LaRhPdP2 (space group P4/nmm, No. 129) | r2SCAN+SOC | volume of the conventional unit cell (Z = 2) 174.7 Å³
ScNiCr2O6 (space group R3, No. 146) | DFT (PBEsol) (remark: not the ground state) | volume of the conventional unit cell (hexagonal axes) 294.8 Å³ | number of formula units Z 3
Au2As2SeS (space group Pc) | r2SCAN+D3(BJ) | volume of the conventional unit cell (12 atoms) 270.7 Å³ | volume per atom 22.56 Å³
ilmenite-type NaMnCl3 | DFT-LDA | volume of the conventional unit cell (hexagonal axes) 641.2 Å³ | number of formula units Z 6
W2Mg3 (space group Fmmm) | PET-OMAD-S (machine-learned potential) | volume of the conventional unit cell (Z = 4) 345.5 Å³ | volume per atom 17.28 Å³
CuS (space group F-43m, No. 216) | DFT (r2SCAN) | volume of the conventional unit cell (8 atoms) 137.8 Å³
WSSe (space group P-6m2, No. 187) | GFN1-xTB (tight binding) | volume of the conventional unit cell (Z = 2) 107.1 Å³ | volume per atom 17.85 Å³
MgNiF4 (space group Cmmm, No. 65) | PET-OMat-S (machine-learned potential) | volume of the conventional unit cell 137.3 Å³ | number of formula units Z 2 | volume per atom 11.44 Å³
MgZnSe2 (space group P-4m2, No. 115) | hybrid DFT (HSE06) | volume of the conventional unit cell (4 atoms) 98.67 Å³
LiBi (space group P4/mmm, No. 123) | DFT (PBEsol) | volume of the conventional unit cell (2 atoms) 46.16 Å³ | volume per atom 23.08 Å³
rutile HfO2 (space group P4_2/mnm, No. 136) | SevenNet-l3i5 (machine-learned potential) | volume of the conventional unit cell (6 atoms) 76.34 Å³
Ba3PbTi4O12 (space group I4mm, No. 107) | PBE+U (remark: doubtful: it relaxed to a cell whose proportions differ from the given one's by over 8%) | volume of the conventional unit cell 529.5 Å³ | number of formula units Z 2 | volume per atom 13.24 Å³
NbPt3S4Se4 (space group P-6m2, No. 187) | r2SCAN+D3(BJ) | volume of the conventional unit cell (12 atoms) 240.4 Å³
Cd4S3Se (space group Amm2, No. 38) | DFT (r2SCAN) | volume of the conventional unit cell 419.4 Å³ | number of formula units Z 2
zinc-blende BeS | revTPSS | volume of the conventional unit cell 115.9 Å³ | number of atoms in the cell 8 | volume per atom 14.49 Å³
BaCaSbH (space group P6_3mc, No. 186) | DFT (PBEsol) | volume of the conventional unit cell (8 atoms) 250.6 Å³
Ta2V3P2 (space group C2/m) | DFT (r2SCAN) | volume of the conventional unit cell (Z = 2) 195.4 Å³
NbMoO2 (space group P2_1/c, No. 14) | DFT (r2SCAN) | volume of the conventional unit cell (80 atoms) 1013 Å³ | volume per atom 12.66 Å³
CdHgZnS3 (space group P3m1, No. 156) | DFT (PBEsol) | volume of the conventional unit cell (Z = 1) 138.6 Å³
Ba2YAlSe5 (space group P2_1/m, No. 11) | r2SCAN+rVV10 | volume of the conventional unit cell 528.7 Å³ | number of formula units Z 2
CsLuCdTe3 (space group Cmcm, No. 63) | DFT (r2SCAN) | volume of the conventional unit cell (24 atoms) 900.7 Å³ | volume per atom 37.53 Å³
CaMgY2O8 (space group Cm, No. 8) | MACE-MPA-0 (machine-learned potential) | volume of the conventional unit cell (24 atoms) 327.5 Å³
SrAgZn (space group Imm2, No. 44) | DFT (PBEsol) | volume of the conventional unit cell 283.4 Å³ | number of atoms in the cell 12
Ca3GeS4 (space group Pmm2, No. 25) | hybrid DFT (HSE06) | volume of the conventional unit cell 181.3 Å³ | number of formula units Z 1 | volume per atom 22.66 Å³
BaPrRu4Si2As2 (space group P4/mmm) | DFT (r2SCAN) | volume of the conventional unit cell (10 atoms) 194.8 Å³ | volume per atom 19.48 Å³
MnZnSi (space group I4/mmm, No. 139) | DFT (r2SCAN) | volume of the conventional unit cell (Z = 4) 159.6 Å³
NaBa4SiS4 (space group I-4, No. 82) | DFT (r2SCAN) | volume of the conventional unit cell 2659 Å³ | number of atoms in the cell 80 | volume per atom 33.24 Å³
C4H9Cl2F3O3PSSb (space group P21/c) | SevenNet-l3i5+D3(BJ) (machine-learned potential) | volume of the conventional unit cell (96 atoms) 1279 Å³
AlPbO3 (space group P-31m, No. 162) | DFT (r2SCAN) | volume of the conventional unit cell 149.3 Å³ | number of formula units Z 2
CsB6 (space group Pm-3m, No. 221) | DFT (PBE) | volume of the conventional unit cell 82.25 Å³ | number of formula units Z 1 | volume per atom 11.75 Å³
Ba3Sc2O5Cl2 (space group I4/mmm, No. 139) | hybrid DFT (HSE06) | volume of the conventional unit cell 437.8 Å³ | number of atoms in the cell 24 | volume per atom 18.24 Å³
Bi3GaMo2O12 (space group P-4, No. 81) | DFT (r2SCAN) | volume of the conventional unit cell 254.3 Å³ | number of formula units Z 1